TlGdSe₄ (thallium gadolinium selenide) (#125) | r2SCAN+rVV10 | volume of the unit cell: 321.2 Å³ | number of formula units Z: 2 | volume per atom: 26.77 Å³
NbVRu3Ge2 (R3m) | DFT (PBEsol) | conventional cell volume (hexagonal axes): 312.4 Å³ | number of atoms in the cell: 21
ordered Ga₀.₈Al₀.₂As₀.₂P₀.₈ (#44) | PET-OMAD-S (machine-learned potential) | unit cell volume (20 atoms): 413.5 Å³
Ca2Ni2Ge (Fdd2) | DFT (r2SCAN) | unit-cell volume (40 atoms): 762.8 Å³ | volume per atom: 19.07 Å³
CaAgO₂ (calcium silver oxide) (#12) | DFT (r2SCAN) | unit cell volume: 213.6 Å³ | number of atoms in the cell: 16
TaCrC (tantalum chromium carbide) (#156) | AM05 | cell volume: 34.70 Å³ | number of atoms in the cell: 3
Hf-Ta-V compound HfTaV (#74) | r2SCAN+SOC | cell volume: 215.7 Å³ | number of formula units Z: 4
ordered HgSe₀.₅S₀.₅ (#115) | PET-OMAD-S (machine-learned potential) | volume of the conventional unit cell (4 atoms): 108.1 Å³
EuFeF6 (R-3) | DFT (r2SCAN) | unit cell volume (hexagonal axes): 393.4 Å³ | number of formula units Z: 3 | volume per atom: 16.39 Å³
Na₃F₂Cl (#164) | DFT (PBEsol) | unit-cell volume: 92.04 Å³ | number of formula units Z: 1
ZrSnGeSi₃N₈ (#6) | PW91 | volume of the conventional unit cell: 179.9 Å³ | number of atoms in the cell: 14
Au-Cu-Ni-Sn compound Au₂Cu₃NiSn₂ (#38) | DFT (r2SCAN) | volume of the conventional unit cell (Z = 2): 250.8 Å³
ScInO₂ (scandium indium oxide) (#194) | DFT (PBEsol) | unit-cell volume: 110.1 Å³ | number of formula units Z: 2
CaMg2WO6 (R3) | vdW-DF2 | volume of the unit cell (hexagonal axes, 30 atoms): 366.5 Å³
ordered Zr₀.₂₅Ti₀.₇₅Si₀.₇₅Ge₀.₂₅ (#6) | vdW-DF-cx | unit cell volume: 126.5 Å³ | number of atoms in the cell: 8 | volume per atom: 15.81 Å³
delafossite silver ferrite (#166) | r2SCAN+U+rVV10 | conventional cell volume (hexagonal axes): 148.1 Å³ | number of atoms in the cell: 12
Au-Ag-Cu compound AuAgCu₂ (#123) | DFT (PBEsol) | unit cell volume (4 atoms): 56.44 Å³
Zr-Fe-Os compound Zr₃FeOs₅ (#166) | DFT (PBE) | unit cell volume (hexagonal axes, Z = 6): 893.7 Å³
Th-Pd-Sn compound ThPd₆Sn (#225) | DFT (r2SCAN) | volume of the conventional unit cell (Z = 4): 550.4 Å³
HfV₃C₄ (hafnium vanadium carbide) (#166) | DFT (r2SCAN) | cell volume (hexagonal axes): 234.3 Å³ | number of atoms in the cell: 24
Ca-Pt-In compound CaPt₂In (#194) | r2SCAN+SOC | unit cell volume (8 atoms): 162.1 Å³ | volume per atom: 20.27 Å³
Sr-Mg-In compound Sr₃Mg₂In₇ (#166) | DFT (r2SCAN) | cell volume V (hexagonal axes): 1004 Å³ | number of atoms in the cell: 36
Sr₂PdGe (strontium palladium germanide) (#38) | DFT (PBEsol) | volume of the conventional unit cell (8 atoms): 224.3 Å³ | volume per atom: 28.04 Å³
NiAl (nickel monoaluminide) (#198) | EAM (force field) | unit cell volume (Z = 4): 96.17 Å³
Mn-Pt-Cu-Ag compound Mn₄Pt₂CuAg (#21) | DFT (r2SCAN) (remark: not the ground state) | unit cell volume: 239.5 Å³ | number of formula units Z: 2
InGa₃P₄ (indium gallium phosphide) (#156) | TPSS | unit cell volume: 175.6 Å³ | number of formula units Z: 1
CsRb₂Au₃SbAs (#8) | N12 | conventional cell volume: 522.2 Å³ | number of formula units Z: 2
Cu₂Si₂S₅ (#5) | r2SCAN+rVV10 | cell volume (18 atoms): 331.2 Å³
GeBi₂Te₄ (#160) | rVV10 | cell volume (hexagonal axes): 729.8 Å³ | number of atoms in the cell: 21
Pd₂Si₃ (palladium silicide) (#116) | PET-OMat-S (machine-learned potential) | volume of the unit cell: 313.9 Å³ | number of atoms in the cell: 20 | volume per atom: 15.70 Å³
La₂CCl (#166) | r2SCAN+rVV10 | conventional cell volume (hexagonal axes, Z = 3): 279.8 Å³ | volume per atom: 23.32 Å³
Zr3Ni6Si2 (Im-3m) | DFT (r2SCAN) | volume of the conventional unit cell (Z = 4): 600.2 Å³ | volume per atom: 13.64 Å³